Simulation summary

When Sc2SeS2 in #71 (temperature: 300, grain: 20, mass of: Sc, mass: 167.3) is calculated with Boltzmann equation in r²SCAN+rVV10, with Sc's mass set to 167.3, the average lattice thermal conductivity at 300 K for a grain size of 20 nm (BTE, r2SCAN, atomic mass of one element modified) is 2.14 W m-1 K-1.